First-principles data

Formula & Space group & Theory & Re ε_r at 633 nm wavelength & Imaginary relative permittivity (2nk) at 633 nm \\
\hline
tetragonal MgZr2As2 & P4/mbm & DFT (r2SCAN) & 7.9 & 18 \\
Ca5Ag2Ga & I4/mcm & DFT (r2SCAN) & -9.9 & 10 \\
La2Ag2Ga & C2/m & DFT (r2SCAN) & -7.0 & 15 \\
cubic Sn3Bi & Fm-3m & r²SCAN+rVV10 & -30 & 24 \\
cubic SrNiP & P2_13 & DFT (r2SCAN) & -0.78 & 11 \\
NiRhZn2 & P4/mmm & DFT (r2SCAN) & -4.3 & 20 \\
rhombohedral Rh2Se3 & R-3c & DFT (r2SCAN) & 15 & 20 \\
BaCa2Pd2 & C2/m & DFT (r2SCAN) & -3.9 & 9.8 \\
orthorhombic Mg6Au5Zn & Immm & DFT (r2SCAN) & -32 & 14 \\
orthorhombic Sc6RhCu2 & Immm & DFT (r2SCAN) & -2.5 & 21 \\
rhombohedral CaNiPd2Ga4 & R-3m & DFT (r2SCAN) & -3.0 & 11 \\
tetragonal Mo2Ni6Cu & P4_2/mnm & DFT (r2SCAN) & 11 & 43 \\
hexagonal CaRh2Ga & P6_3/mmc & DFT (r2SCAN) & -10 & 19 \\
CaHfPd2 & P4/mmm & DFT (r2SCAN) & -5.9 & 8.3 \\
orthorhombic ScPtCu2 & Pmmn & DFT (r2SCAN) & 7.0 & 17 \\
tetragonal CoNi2AuN & P4/mmm & DFT (r2SCAN) & 1.7 & 17 \\
MgPdPtZn & F-43m & DFT (r2SCAN) & -8.6 & 11 \\
tetragonal Sr2Ge2Sb & P4/mbm & r²SCAN+rVV10 & -4.1 & 21 \\
tetragonal TaAu5 & P4/mmm & DFT (r2SCAN) & -13 & 12 \\
YScAg2 & P4/mmm & DFT (r2SCAN) & -2.8 & 6.7 \\
hexagonal Ca6CuSb2 & P-62m & r²SCAN+rVV10 & -2.6 & 8.1 \\
CaPd4Sn6 & I-42m & DFT (r2SCAN) & -3.8 & 19 \\
tetragonal La2AgAl & P4/mmm & DFT (r2SCAN) & -8.1 & 23 \\
Ti4CAs2N & P-3m1 & DFT (r2SCAN) & 3.3 & 20 \\
hexagonal BaRh6Ge4 & P-6m2 & DFT (r2SCAN) & -0.58 & 24 \\
rhombohedral La5Y3S8 & R-3m & DFT (r2SCAN) & -4.1 & 2.3 \\
orthorhombic Mo2NiPt & Pmmn & DFT (r2SCAN) & 6.1 & 33 \\
tetragonal Ba2AgIn3Sn4 & P-4m2 & DFT (r2SCAN) & -0.61 & 24 \\
orthorhombic CeGa & Cmcm & DFT (r2SCAN) & -0.88 & 20 \\
hexagonal Ti2CBi & P6_3/mmc & DFT (r2SCAN) & -2.8 & 19 \\
monoclinic Y6Si2PSe3 & C2/m & DFT (r2SCAN) & 5.2 & 9.2 \\
Zr6SiBi2 & P-62m & DFT (r2SCAN) & -4.1 & 25 \\